Computed values

* Nb₂.₂₅Ti₀.₇₅Se₄ (space group P6₃/m), configurationally random alloy: r2SCAN average sphere-integrated spin moment magnitude per Nb atom 0.09 μB, average sphere-integrated spin moment magnitude per Ti atom 0.55 μB
* CaCo₀.₅Mg₀.₅Si₂O₆ (space group C2/c), configurationally random alloy: r2SCAN+U average sphere-integrated spin moment magnitude per Co atom 2.63 μB
* (Co₀.₇₅Rh₀.₂₅)₂MnAl (space group Fm3̄m), configurationally random alloy: r2SCAN average sphere-integrated spin moment magnitude per Co atom 0.99 μB, average sphere-integrated spin moment magnitude per Rh atom 0.13 μB, average sphere-integrated spin moment magnitude per Mn atom 3.08 μB, average sphere-integrated spin moment magnitude per Al atom 0.09 μB
* Pd0.254Pt0.746 (space group Fm-3m), random alloy: r2SCAN average sphere-integrated spin moment magnitude per Pt atom 0.29 μB, average sphere-integrated spin moment magnitude per Pd atom 0.25 μB
* Fe0.5Rh0.5Ga3 (space group P42/mnm), random alloy: r2SCAN average sphere-integrated spin moment magnitude per Rh atom 0.06 μB, average sphere-integrated spin moment magnitude per Fe atom 1.08 μB
* NiW₀.₁₂₅Mo₀.₈₇₅O₄ (space group P2/c), configurationally random alloy: r2SCAN+U average sphere-integrated spin moment magnitude per Ni atom 1.69 μB
* Hf₀.₂₅V₀.₇₅N (space group Fm3̄m), configurationally random alloy: r2SCAN average sphere-integrated spin moment magnitude per V atom 1.25 μB
* Mn₀.₅Co₀.₅Sn₂ (space group I4/mcm), configurationally random alloy: r2SCAN average sphere-integrated spin moment magnitude per Co atom 1.12 μB, average sphere-integrated spin moment magnitude per Mn atom 3.45 μB